First-principles data

At the r²SCAN level, triclinic CdSc2SeTe3 (space group P1, triclinic) shows a static dielectric constant ε_0 of 9.9.
According to r2SCAN+rVV10, orthorhombic CsBeScSe3 (space group Cmcm, orthorhombic) has a convex hull distance ΔE_hull of 0.0 meV per atom, a cohesive energy of the solid of 4.42 eV/atom and a mass density of 4.48 g cm⁻³.